Al3B5N8 (Pmm2) / rev-vdW-DF2 / conventional cell volume: 171.7 Å³ / number of atoms in the cell: 16
tetragonal ZnBeTe2 (P-4m2, No. 115) / DFT (r2SCAN) / conventional cell volume (Z = 1): 102.3 Å³
CsBaF3 (R3c) / DFT (PBEsol) / cell volume (hexagonal axes, 30 atoms): 729.1 Å³
rock salt cadmium selenide / DFT (r2SCAN) / unit cell volume (Z = 4): 183.2 Å³
cubic pyrochlore calcium pyrotantalate / CHGNet 0.3.0 (machine-learned potential) / unit cell volume: 1171 Å³ / number of formula units Z: 8
CsRb3TeSSe4 (Cm) / MACE-MPA-0 (machine-learned potential) / unit cell volume: 764.9 Å³ / number of formula units Z: 2
orthorhombic Ti3MoCo2Si2Ge (Amm2, No. 38) / MACE-MPA-0 (machine-learned potential) / cell volume V (Z = 2): 250.6 Å³
Zn3In3AsP2Te3 (Cm) / vdW-DF2 / volume of the conventional unit cell (24 atoms): 744.9 Å³
rhombohedral VMo2C2 (R-3m, No. 166) / PET-OMat-S (machine-learned potential) / conventional cell volume (hexagonal axes, 15 atoms): 167.0 Å³ / volume per atom: 11.13 Å³
Sr7Zr(BO3)6 (R-3) / DFT (r2SCAN) / conventional cell volume (hexagonal axes, Z = 3): 1281 Å³
tetragonal CuGaSiTe4 (I-4, No. 82) / r2SCAN+rVV10 / cell volume: 404.2 Å³ / number of atoms in the cell: 14
trigonal MgScHf (P3m1, No. 156) / optPBE-vdW / unit cell volume: 69.58 Å³ / number of formula units Z: 1